Calculated properties

TiS in P-6m2, hexagonal by GFN1-xTB (tight binding) → unit cell volume 31.23 Å³, number of atoms in the cell 2